Computed values

- KSnSb (P63mc): HSE06 hybrid DFT cell volume V 221.6 Å³, number of atoms in the cell 6, volume per atom 36.94 Å³
- orthorhombic CaMoO3: r2SCAN+U cell volume V 239.8 Å³, number of formula units Z 4
- Sr2Ca2Pt2Pd (R3m): HISS+SOC cell volume V (hexagonal axes, 21 atoms) 561.2 Å³
- δ-titanium mononitride: DFT (PBEsol) cell volume V (8 atoms) 74.42 Å³, volume per atom 9.302 Å³
- CuFeS4 (P2/m): r2SCAN meta-GGA cell volume V (Z = 1) 89.46 Å³, volume per atom 14.91 Å³
- InGaAl4Sb4As2 (Cm): GAM cell volume V 714.5 Å³, number of formula units Z 2
- lead hafnate (I4/mcm): DFT-LDA cell volume V 267.4 Å³, number of formula units Z 4, volume per atom 13.37 Å³
- Zn2GeSiN4 (I-42m): r2SCAN meta-GGA cell volume V 171.4 Å³, number of atoms in the cell 16
- HfTiNiW3 (R3m): PET-OMat-S (machine-learned potential) cell volume V (hexagonal axes) 302.1 Å³, number of atoms in the cell 18
- europium(II,III) sulfide (I-43d): r2SCANh cell volume V (28 atoms) 632.2 Å³, volume per atom 22.58 Å³
- Cd3S2Se (P2/m): DFT (PBEsol) cell volume V 245.6 Å³, number of formula units Z 2
- TaAlB4 (P6/mmm): MACE-MPA-0 (machine-learned potential) cell volume V (Z = 1) 52.64 Å³
- Y2CoPtO6 (P21/c): r2SCAN+U cell volume V (Z = 2) 231.2 Å³
- PdPt2 (P-3m1): EAM (force field) cell volume V (3 atoms) 44.59 Å³
- Ba3Mn2FeO9 (P3m1): r2SCAN meta-GGA cell volume V (15 atoms) 183.2 Å³
- FeAu2Ni (P4/mmm): PET-OMat-S (machine-learned potential) (remark: not the ground state) cell volume V 59.14 Å³, number of atoms in the cell 4, volume per atom 14.79 Å³